Computed values

HgCd3Te4 (P-43m), neutral Te vacancy, Te-rich by r2SCAN+rVV10 (remark: ends as Hg on Te's site beside a vacancy of Hg) -> ΔM_net 0.0 μB
rock-salt PbSe (Fm-3m), neutral Se vacancy, Se-rich by r2SCAN+rVV10 -> ΔM_net 0.0 μB
TiS₂ (R3̄m), neutral vacant titanium site, under titanium-rich conditions by r2SCAN+rVV10 -> ΔM_net 0.0 μB
Ba₅Co₅O₁₄ (C2), neutral vacant barium site, 4c site (0.17, 0.48, 0.42), under Ba-rich conditions by r2SCAN+U -> ΔM_net 2 μB
In₄GeSb₂Te (I4̄2m), neutral vacant tellurium site, under tellurium-rich conditions by r2SCAN+rVV10 -> ΔM_net 0.0 μB
CaAl2S4 (Fddd), neutral Ca vacancy, site 8b at 0.12 0.12 0.62, Ca-rich by r²SCAN -> ΔM_net 0.0 μB
pyroxmangite (MnSiO₃), neutral vacant silicon site, Si-rich chemical potentials, position 2i, (x, y, z) = (0.24, 0.29, 0.93) by r2SCAN+U (remark: ends as Mn on Si's site beside a vacancy of Mn) -> ΔM_net 2 μB
CeHf₃O₈ (P1), neutral vacant hafnium site, under Hf-rich growth conditions, 1a site at x = 0.48, y = 0.51, z = 0.95 by r²SCAN -> ΔM_net 0.0 μB
InSiS₃ (P3̄1m), neutral vacant silicon site, under silicon-rich conditions by r2SCAN+rVV10 -> ΔM_net 0.0 μB
La3CuSnS7 (P63), neutral Sn vacancy, Sn-rich by r²SCAN -> ΔM_net 0.0 μB
CaTi4O8 (P-1), neutral Ca vacancy, Ca-rich by r2SCAN+U -> ΔM_net 0.0 μB
Sr4Ga2O7 (P21/c), neutral Sr vacancy, site 4e at 0.09 0.21 0.99, Sr-rich by r²SCAN -> ΔM_net 0.0 μB